First-principles data

[r2SCAN meta-GGA] Ag1 Ba1 F6 Ga1 (P312, no. 149): ⟨ε_∞⟩ = 2.23
[r2SCAN+rVV10 and r2SCAN] alpha-As2Te3 (C2/m): ⟨ε_∞⟩ = 29.61
[r2SCAN meta-GGA] β-bismuth tetratitanate: ⟨ε_∞⟩ = 6.17
[r2SCAN meta-GGA] chalcopyrite magnesium silicon arsenide: ⟨ε_∞⟩ = 8.71
[r2SCAN meta-GGA] Sr3Hf2O7 (Ccce): ⟨ε_∞⟩ = 3.89